Q: What does r2SCAN+rVV10 give for Cs3TaTe2S2 [Fmm2]?
A: The volume of the unit cell (32 atoms) is 1353 Å³.

Task: estimate the LDA result for MnAu2 [I4/mmm].
Answer: volume of the unit cell 92.79 Å³ and number of formula units Z 2

Task: estimate the r2SCAN+D4 result for SbAsCl5F3 [Cm].
Answer: volume of the unit cell (Z = 2) 508.2 Å³ and volume per atom 25.41 Å³

Task: estimate the HSE06 result for ZrGeSi4N8 [I-4].
Answer: volume of the unit cell (28 atoms) 298.7 Å³ and volume per atom 10.67 Å³

Task: estimate the PET-MAD-S 1.6 (machine-learned potential) result for InAlCdTe4 [I-4].
Answer: volume of the unit cell 480.2 Å³ and number of atoms in the cell 14

Task: estimate the HSE06+D3 result for ZnCdTeS [R3m].
Answer: volume of the unit cell (hexagonal axes, 12 atoms) 311.3 Å³

Q: What does rev-vdW-DF2 give for AgK2Sb [Cmcm]?
A: The volume of the unit cell (16 atoms) is 538.3 Å³.

Q: What does r²SCAN give for MoFe4 [I4/m] (remark: doubtful)?
A: The volume of the unit cell (Z = 2) is 123.6 Å³ and the volume per atom is 12.36 Å³.

Task: estimate the r²SCAN result for FrY(SeO4)2 [P-3].
Answer: volume of the unit cell 237.2 Å³ and number of atoms in the cell 12

Task: estimate the rMS-RPBEl result for PdAgP [F-43m].
Answer: volume of the unit cell 199.1 Å³ and number of formula units Z 4

Task: estimate the r²SCAN result for Sc3MgC [Pm-3m].
Answer: volume of the unit cell (Z = 1) 97.85 Å³

Task: estimate the GGA-PBE result for BiTe [Fm-3m].
Answer: volume of the unit cell 275.3 Å³ and number of formula units Z 4